Calculated properties

With r²SCAN, we obtain for CsIn(OH)4 in C2 an atomic volume of 12.1 Å3/atom. With r²SCAN, we obtain for Sr$_{2}$SiSeS$_{3}$ in No. 4 an atomic volume of 26.0 Å3/atom. Calculations on Hf3Zr3IrAl2 in P-62m with r²SCAN yield an atomic volume of 20.5 Å3/atom. With PBE, we obtain for Zn$_{2}$V in No. 227 an atomic volume of 13.8 Å3/atom. Calculations on GaBe$_{2}$CuSe$_{4}$ in No. 82 with r²SCAN yield an atomic volume of 19.3 Å3/atom. With r²SCAN, we obtain for ScYS$_{2}$ in No. 166 an atomic volume of 19.4 Å3/atom. Calculations on Mg2VNi3Sb3 in I-4m2 with PBE yield an atomic volume of 18.1 Å3/atom. Calculations on Hf$_{3}$AlN$_{2}$ in No. 194 with r²SCAN yield an atomic volume of 14.2 Å3/atom.